compound  symmetry  method  result
La2LuY3Bi6  C2/m, #12  WC  unit-cell volume 763.3 Å³; number of formula units Z 2
Pb2Zr2Se5S  Pm, #6  rev-vdW-DF2  unit-cell volume 268.6 Å³; number of atoms in the cell 10
Zr3Si  I-4  revTPSS  unit-cell volume 648.0 Å³; number of atoms in the cell 32
Ga2O3  Pbcn  PET-MAD-S 1.6 (machine-learned potential)  unit-cell volume (Z = 4) 188.0 Å³
YbIn3  Pm-3m  r2SCAN+rVV10  unit-cell volume 95.52 Å³; number of formula units Z 1; volume per atom 23.88 Å³
Y2CuZnBi2O2  P-4m2  r2SCAN+rVV10  unit-cell volume (8 atoms) 157.1 Å³
MgZnIn4Se8  R3m, #160  DFT (PBEsol)  unit-cell volume (hexagonal axes) 1060 Å³; number of formula units Z 3
SiC  P42/mnm, #136  DFT-LDA  unit-cell volume (8 atoms) 85.22 Å³
α-NaFeO2-type SrHfN2  R-3m, #166  DFT (PBEsol)  unit-cell volume (hexagonal axes) 168.4 Å³; number of atoms in the cell 12
Sr2Cd15Sn2  R-3m  r2SCAN meta-GGA  unit-cell volume (hexagonal axes) 1368 Å³; number of atoms in the cell 57
YCu4Al8  I4/mmm, #139  r2SCAN meta-GGA  unit-cell volume 389.2 Å³; number of formula units Z 2
ordered HgS0.25Te0.75  C2/m, #12  r2SCAN meta-GGA  unit-cell volume (16 atoms) 425.8 Å³; volume per atom 26.61 Å³
CSi5  P3m1, #156  r2SCAN meta-GGA  unit-cell volume (Z = 1) 100.5 Å³
Ti4CN3  Pmmm, #47  GFN1-xTB (tight binding)  unit-cell volume (8 atoms) 74.95 Å³
RuNiAl2  I4/mmm  TPSS  unit-cell volume (Z = 4) 202.0 Å³
Ti3Cu2Ga  P4/mmm, #123  r2SCAN meta-GGA  unit-cell volume (Z = 1) 87.19 Å³; volume per atom 14.53 Å³